WC gives tantalum indium tin carbide (Ta4InSnC2) [P-6m2, hexagonal] a calculated band gap of 0.00 eV.

rev-vdW-DF2 gives CrMnSe4 [C2/m] a lattice constant a of 12.78 Å, a lattice constant b of 3.505 Å, a lattice constant c of 6.081 Å, a density of 5.862 g/cm³, a mean distance to the nearest neighbour of 2.470 Å and a β of the conventional cell of 118.4 °.

r2SCAN+rVV10 gives strontium bismuth oxide (SrBi2O4) [C2/m, monoclinic] a volume of 17.8 Å³ per atom.

DFT (r2SCAN) predicts that the Zr-Mn-Al compound ZrMn5Al7 [Cm, monoclinic] has an electrons per atom (filled shells, Zr 4d) of 3.2, a band centre from the Fermi level (filled shells, Zr 4d) of -2.08 eV, an electrons per atom (filled shells, Mn 3d) of 5.8, a band centre from the Fermi level (filled shells, Mn 3d) of -2.41 eV, an electrons per atom (filled shells, Al 3p) of 2.3 and a band centre from the Fermi level (filled shells, Al 3p) of -3.60 eV.

r2SCAN+rVV10 with HSE06 band edges gives single-layer WS2 contacted by Fe(100) (remark: this method failed a lab check: a barrier's change between two contacts, against spectra) an electron barrier of 0.50 eV and a hole barrier of 1.566 eV.

r2SCAN+U shifted to the HSE06 gap gives barium chromium tantalum oxide (Ba3Cr2TaO9) [Ama2, orthorhombic] a refractive index at long wavelengths of 2.49, an electronic permittivity of 6.19, a refractive index at 589 nm of 1.69, a birefringence at long wavelengths of 0.200, a birefringence at 589 nm of 1.217 and an onset of direct absorption at 1 per μm of 1.25 eV.

DFT (r2SCAN) gives strontium magnesium iridium antimonide (Sr2MgIr4Sb3) [P-4m2, tetragonal] a lattice constant a of 4.376 Å and a lattice constant c of 11.19 Å.

DFT (r2SCAN) gives Pt3Zn4 [R-3m] an elastic constant (C11) of 229 GPa, an elastic constant (C12) of 140 GPa, an elastic constant (C13) of 113 GPa, an elastic constant (C33) of 215 GPa, an elastic constant (C44) of 22.0 GPa and an elastic constant (C14) of -5.3 GPa.

EV93 predicts that the Cu-Zn-Ga compound Cu5Zn2Ga [I4/mmm, tetragonal] has a density of states within about 0.4 eV of the Fermi level of 0.276 states/eV per atom.

r2SCAN with HSE06 band edges predicts that a P interstitial in indium aluminum phosphide (InAl2P3) [Cc, monoclinic] (remark: further charges may be stable) has a unpaired electrons (charge +3) of 0.00, a unpaired electrons (charge +1) of 0.00, a unpaired electrons (charge 0) of 1 and a unpaired electrons (charge -1) of 0.00.

DFT (r2SCAN) predicts that the La-Sc-Cu compound LaScCu2 [R-3m, rhombohedral] has a colour CIELAB (L*) of 78, a colour CIELAB (a*) of 4, a colour CIELAB (b*) of 3 and a colour CIELAB (C*) of 5.

DFT (r2SCAN) predicts that Ni2Ge2STe3 [R3m, rhombohedral] has a lowest optical phonon at the zone centre (negative if imaginary) of 15.94 cm⁻¹.

DFT (r2SCAN) gives scandium germanide (ScGe2) [Cmcm, orthorhombic] a mean linear thermal expansion at 300 K of 14.1 ppm/K, a mean linear thermal expansion from 300 to 1000 K of 14.9 ppm/K, a fully quasi harmonic thermal expansion at 300 K of 15.2 ppm/K, an electrons part of thermal expansion of 0.1 ppm/K, a mean Gruneisen parameter at 300 K of 1.61 and a thermal pressure at 300 K of 3.5 MPa/K.

DFT (r2SCAN) predicts that migration of the P interstitial in lanthanum aluminum oxide (LaAlO3) [R-3c, rhombohedral] (rhombohedral, charge state +5) (remark: r2SCAN's barrier changed by +0.54 eV from the smaller supercell to the larger, so it may not be converged in the cell's size) has a migration barrier (in all three dimensions) of 1.48 eV.

DFT (PBEsol) predicts that lanthanum nickel platinum silicide (La4Ni3PtSi4) [C2, monoclinic] has a volume of 20.2 Å³ per atom.

DFT (r2SCAN) gives the Fe-Rh-Pd compound FeRhPd6 [P4/mmm, tetragonal] a unscreened plasma energy of free electrons of 5.12 eV, a least unscreened plasma energy over polarisations of 4.85 eV, a lowest plasmon of 7.87 eV, a plasmonic quality −ε1/ε2 at 633 nm of 0.53, a sunlight absorbed by an opaque piece of 28 % and a daylight through a 10 nm film of 16 %.

r2SCAN+rVV10 gives CaHAt [P4/nmm, tetragonal] an energy above hull of 0.0 meV/atom, a density of 5.58 g/cm³ and a formation energy with spin-orbit coupling of -1.090 eV/atom.

DFT (r2SCAN) gives uranium rhodium antimonide (U3Rh3Sb4) [I-43d, cubic] a formation energy of -0.73 eV per atom.

r2SCAN+rVV10 predicts that a film of fcc Pd(111) on hexagonal MoTe2(0001) has a shortest distance across of 2.55 Å and an interface dipole of 0.87 eV.

DFT (r2SCAN) predicts that La3Pd2Si2N3 [I4/mmm] has an elastic constant (C11) of 179 GPa, an elastic constant (C12) of 101 GPa, an elastic constant (C13) of 104 GPa, an elastic constant (C33) of 303 GPa, an elastic constant (C44) of 70.6 GPa and an elastic constant (C66) of 66.6 GPa.

DFT (PBEsol) gives ZnPb3S3Se [P3m1, trigonal] a volume of 29.6 Å³ per atom.

r2SCAN+rVV10 predicts that cesium potassium barium oxide (CsK3Ba8O10) [P-3m1, trigonal] has a net magnetic moment of 0.00 μB per atom.

r2SCAN+rVV10 predicts that strontium yttrium silver telluride (SrYAgTe3) [P21/m, monoclinic] has a rms displacement along one axis at 298 K (Ag) of 0.143 Å, a rms displacement along one axis at 298 K (Sr) of 0.118 Å, a rms displacement along one axis at 298 K (Y) of 0.103 Å and a rms displacement along one axis at 298 K (Te) of 0.107 Å.

DFT (PBEsol) gives KLiMgS2 [I-4m2] a formation energy of -1.37 eV per atom.

DFT (r2SCAN) predicts that the Mg-Ru-Rh compound MgRuRh6 [P4/mmm, tetragonal] has a wavelength (dip in reflectance) of 420 nm and a reflectance (dip in reflectance) of 73 %.

hybrid DFT (HSE06) gives scandium vanadium oxide (ScVO3) [R-3, rhombohedral] a calculated band gap of 2.70 eV.

PET-MAD-S 1.6 (machine-learned potential) gives ordered Hf0.5Ti0.5Au [P4mm, tetragonal] (-0.75% biaxial strain in the (001) plane) a lowest optical phonon at the zone centre (negative if imaginary) of 98.70 cm⁻¹.

DFT (PBEsol) gives the Ag-Cu-Al compound AgCuAl3 [I4mm, tetragonal] a lowest optical phonon at the zone centre (negative if imaginary) of 47.81 cm⁻¹.

r2SCAN+rVV10 predicts that Ca11Bi10 [I4/mmm] has an electrons per atom (filled shells, Bi 6s) of 1.8, a band centre from the Fermi level (filled shells, Bi 6s) of -10.64 eV, an electrons per atom (filled shells, Bi 6p) of 4.4 and a band centre from the Fermi level (filled shells, Bi 6p) of -2.13 eV.

DFT (r2SCAN) gives K5Hg3F12 [P-62m] a density of 4.83 g/cm³.

DFT (r2SCAN) gives the Ba-Ca-Pd compound Ba2CaPd2 [Immm, orthorhombic] a width of hyperbolic range of 0.00 eV and a mean interband ε2 from 800 to 2500 nm of 21.

hybrid DFT (HSE06) gives Na2HgSnS2Te2 [Fmm2] (+0.5% uniaxial strain along [001]) a calculated smallest direct gap of 0.966 eV.